With Boltzmann equation in PET-MAD, on a structure that the potential relaxed and DFT didn't, we obtain for MgPdO₃ (R3̄) (temperature: 300) a MLIP-BTE ⟨κ_lat⟩ at 300 K of 20.38 W/mK, a lattice thermal conductivity along the most conductive direction at 300 K from the Boltzmann transport equation with a machine-learned potential of 22.52 W/mK, a κL along the lowest-κ direction at 300 K (MLIP, BTE) of 16.10 W/mK, a highest-to-lowest directional ratio of lattice thermal conductivity κl at 300 K obtained by solving the BTE with a machine learning potential (MLP) of 1.40, an average lattice thermal conductivity without isotope scattering at 300 K from the Boltzmann transport equation with a machine-learned interatomic potential of 20.94 W/mK and a mean relative phonon linewidth at 300 K (BTE, machine-learning potential) of 0.87 %.
Calculations on TlCu3In6SiTe13 (R3) (temperature: 300) with Boltzmann equation in PET-MAD, on a structure that the potential relaxed and DFT didn't yield a MLIP-BTE ⟨κ_lat⟩ at 300 K of 0.22 W/mK, a lattice thermal conductivity along the most conductive direction at 300 K from the Boltzmann transport equation with a machine-learned potential of 0.25 W/mK, a κL along the lowest-κ direction at 300 K (MLIP, BTE) of 0.20 W/mK, a highest-to-lowest directional ratio of lattice thermal conductivity κl at 300 K obtained by solving the BTE with a machine learning potential (MLP) of 1.27, an average lattice thermal conductivity without isotope scattering at 300 K from the Boltzmann transport equation with a machine-learned interatomic potential of 0.22 W/mK and a mean relative phonon linewidth at 300 K (BTE, machine-learning potential) of 6.60 %.
With Boltzmann equation in PET-MAD, on a structure that the potential relaxed and DFT didn't, we obtain for K5InSe4 (Pbca) (temperature: 300) a MLIP-BTE ⟨κ_lat⟩ at 300 K of 0.39 W/mK, a lattice thermal conductivity along the most conductive direction at 300 K from the Boltzmann transport equation with a machine-learned potential of 0.41 W/mK, a κL along the lowest-κ direction at 300 K (MLIP, BTE) of 0.38 W/mK, a highest-to-lowest directional ratio of lattice thermal conductivity κl at 300 K obtained by solving the BTE with a machine learning potential (MLP) of 1.09, an average lattice thermal conductivity without isotope scattering at 300 K from the Boltzmann transport equation with a machine-learned interatomic potential of 0.39 W/mK and a mean relative phonon linewidth at 300 K (BTE, machine-learning potential) of 4.86 %.